Calculations on In3Au5S4 in C2/m with PBE yield a cell volume V (24 atoms) of 623.9 Å³ and a volume per atom of 25.99 Å³.